First-principles data

We ran r²SCAN on monoclinic Al4 Fe3 Pd1 in P2/m and found that its stiffness matrix element C$_{44}$ is 116 GPa, its stiffness matrix element C$_{55}$ is 50.9 GPa, its stiffness matrix element C$_{66}$ is 117 GPa, its stiffness matrix element C$_{15}$ is 22.5 GPa, its stiffness matrix element C$_{25}$ is -4.4 GPa and its stiffness matrix element C$_{35}$ is 14.2 GPa.
We ran r²SCAN+rVV10 on triclinic Cs1 Ni1 Se3 Th1 in P-1 and found that its number of 5p electrons per cesium atom in filled states is 6.0, its centroid of the occupied Cs 5p PDOS (E$_{VBM}$ = 0) is -8.89 eV, its number of 3d electrons per nickel atom in filled states is 8.7, its centroid of the occupied Ni 3d PDOS (E$_{VBM}$ = 0) is -1.61 eV, its number of 6d electrons per thorium atom in filled states is 2.4 and its number of 5f electrons per thorium atom in filled states is 0.6.
We ran r²SCAN+rVV10 on R-3m Al4C3(0001) on R-3 NaBiO3(0001) and found that its work of separation is 2.85 J/m², its shortest distance across the interface is 1.79 angstrom and its interfacial dipole is -0.24 eV.
When monoclinic Cs1 S2 Sb1 in P2$_{1}$/c (structure from r2SCAN with the rVV10 vdW correction) is calculated with G0W0 from HSE06, the calculated band gap E$_{g}$ is 3.31 eV.
We ran r²SCAN on tetragonal Li1 Rb1 S2 Zn1 in I-4m2 and found that its distance to the convex hull is 0.0 meV atom⁻¹, its cohesive energy is 3.27 eV atom⁻¹ and its ρ$_{calc}$ is 3.41 g/cc.
We ran r²SCAN on monoclinic Pd8 Si1 Te2 in C2/m and found that its formation energy from the elements is -0.37 eV atom⁻¹.
When Mg on In's site in K2LiInAs2 in Cmce (in the growth that favours it most) is calculated with r²SCAN+rVV10 with HSE06 band edges, the ΔH$_{f}$ (E$_{F}$ = E$_{VBM}$ + E$_{g}$/2) is -0.11 eV.
We ran r²SCAN+U on monoclinic Mn1 O8 P2 Ra1 in C2/m and found that its average Ra Bader charge is 1.75 e, its average Mn Bader charge is 2.15 e, its average P Bader charge is 3.88 e and its average O Bader charge is -1.46 e.
When a-Zr$_{0.44}$Hf$_{0.37}$Ta$_{0.19}$O$_{2.095}$ is calculated with r²SCAN (remark: a learned potential made the glass), the static dielectric constant is 23.043.
We ran r²SCAN on FeIr5 in Amm2 and found that its average Fe Bader charge is 0.80 e and its average Ir Bader charge is -0.16 e.
When monoclinic C$_{8}$H$_{8}$Cl$_{2}$CuN$_{4}$O$_{8}$ in C2/c is calculated with r²SCAN+rVV10, the magnetic moment is 0.00 Bohr magnetons per atom.
We ran r²SCAN on trigonal Hg6 Se5 Te1 in P3m1 and found that its ρ$_{calc}$ is 7.818 g/cc, its average nearest-neighbor distance ⟨d$_{NN}$⟩ is 2.692 angstrom, its a-axis lattice constant is 4.416 angstrom, its lattice parameter c is 21.70 angstrom and its average of the 4 shortest interatomic distances from the Hg site is 2.709 angstrom.
When cubic F6 In1 Ta1 in Fm-3m is calculated with r²SCAN shifted to the HSE06 gap, the energy at which direct absorption first reaches 10 per micrometre is 6.27 eV, the absorption coefficient at 589 nm from direct transitions is 0.00 per μm and the ideal solar conversion efficiency of a 0.5 micron thick PV cell without phonon-assisted absorption is 0.0 %.
We ran r²SCAN on hexagonal Al3 Ge2 La3 Ru1 in P-62m and found that its colour parameter L* is 77, its a* is -1, its b* (CIELAB color) is -2 and its C* is 3.
When tetragonal Cu2 Ge1 Se4 Zn1 in I-4 is calculated with r²SCAN, the conduction-band Fröhlich electron–phonon coupling constant is 0.075, the binding energy of the electron polaron is 2.1 meV, the e⁻ polaron eff. mass is 0.063 mₑ, the Fröhlich coupling constant α for holes is 0.184, the binding energy E$_{pol}$ of a hole polaron is 5.1 meV and the averaged LO-phonon energy E$_{LO}$ is 28 meV.
When tetragonal Au2 Ba1 Ga2 in I4/mmm (+2.25% axial strain in the [001] direction) is calculated with HSE06, the calculated band gap E$_{g}$ is 0.00 eV.